r2SCAN+rVV10 and r2SCAN gives TlSbP2S6 [P2_1] a wavenumber ν̃ of the most intense IR line of 593 1/cm, an integrated molar absorption coefficient of the strongest IR band of 506 km/mol, a combined IR intensity of all vibrational modes of 3728 km/mol and a max. polar LO freq. of 667 1/cm.
r2SCAN predicts that Pr2MgIrO6 [P21/c] (remark: 4f levels left out) has an energy above the hull (EAH) of 0.0 meV/atom, a mass density of 8.02 g/cm³ and a M_tot (excl. 4f) of 1 μB per formula unit.
r2SCAN predicts that PdAgGa2 [P2_1] has a heat of formation of -0.3 eV/atom.
HSE06+SOC gives conduction electrons in Ca2ZrO4 [Pbam] an absolute Seebeck coefficient S(T = 900 K) at doping level N = 1e+18 cm⁻³ of -676 μV K⁻¹, an absolute Seebeck coefficient S(T = 900 K) at doping level N = 1e+19 cm⁻³ of -478 μV K⁻¹, an absolute Seebeck coefficient S(T = 900 K) at doping level N = 1e+20 cm⁻³ of -286 μV K⁻¹ and an absolute Seebeck coefficient S(T = 900 K) at doping level N = 1e+21 cm⁻³ of -119 μV K⁻¹.
r2SCAN predicts that Ca3SeS2 [Immm] has a stiffness matrix element C11 of 110 GPa, a stiffness matrix element C12 of 22.5 GPa, a stiffness matrix element C13 of 41.6 GPa, a stiffness matrix element C22 of 128 GPa, a stiffness matrix element C23 of 22.4 GPa and a stiffness matrix element C33 of 110 GPa.
r2SCAN+U predicts that MnTeO3 [Pnma] has a mass density of 5.83 g/cm³ and an E_hull (compound itself excluded from the hull) of 38 meV/atom.
r2SCAN+rVV10 gives Tl5AsTe [P2_1/m] an atomic volume of 32 Å³ per atom.
MS0 gives Li6PO5I [F-43m] (+3% biaxial strain parallel to (001), zero out-of-plane strain) a total energy per atom referenced to zero strain of 7.161 meV/atom and an average in-plane normal stress (+ tensile, − compressive) of 4.144 GPa.
LDA predicts that Hf2V3Mn [R-3m] has a density of states N(E) averaged over approximately E_F ± 0.2 eV of 1.160 states/eV per atom.
r2SCAN predicts that Na4Sc3NpSe8 [R-3m] has a magnetic moment per atom of 0.0 μ_B/atom.
r2SCAN predicts that UCuPN [P4/nmm] has a density of states at the Fermi level with spin-orbit coupling of 0.37 per eV per atom.
r2SCAN predicts that the (001) CsFeMoO5 surface [P2_1] has a surface energy of 0.1 J/m2.